Calculated properties

La5Au2Ge2 [Cmce] by r2SCAN → density of states at the Fermi energy 0.78 per eV per atom
NbMo₇ [P4/mmm] by r2SCAN → density of states at the Fermi energy 0.44 per eV per atom
BaSr₃Pd [Pm3̄m] by r2SCAN → density of states at the Fermi energy 0.58 per eV per atom
Rh₄PtIn₅ [P4/mmm] by r2SCAN → density of states at the Fermi energy 0.36 per eV per atom
Zr₂V₃Ge₄ [P2₁/c] by r2SCAN → density of states at the Fermi energy 0.49 per eV per atom
Y₅SnTe₄ [I4/m] by r2SCAN+rVV10 → density of states at the Fermi energy 0.44 per eV per atom
V₄Mn₂Ga₃C₃ [C2/c] by r2SCAN → density of states at the Fermi energy 0.41 per eV per atom
Nb3In [Pm-3n] by r2SCAN → density of states at the Fermi energy 1.62 per eV per atom